First-principles data

Hf12Sn3MoO32 [C2, #5] by r2SCAN (remark: the magnetic order is undecided) → magnetic moment per formula unit 2.00 μB
K2TlNiF6 [R-3, #148] by r2SCAN+U → magnetic moment per formula unit 0.00 μB
LiPr2FeO6 [P2_1/c, #14] by r2SCAN (remark: 4f moments left out) → magnetic moment per formula unit 0.00 μB
NaCu4O(PO4)2Cl [P21/c] by r2SCAN+U → magnetic moment per formula unit 0.00 μB